Calculated properties

AuSn$_{4}$Te$_{5}$ (I4/mmm) by r²SCAN+rVV10 => E above hull 59 meV/atom, E$_{coh}$ 3.20 eV/atom, density of states at the Fermi energy 0.33 per eV per atom, Sommerfeld parameter γ from the bare DOS at E$_{F}$ 7.8 mJ/(mol K²), ρ 7.34 g/cm^3, formation enthalpy with spin-orbit coupling -0.168 eV/atom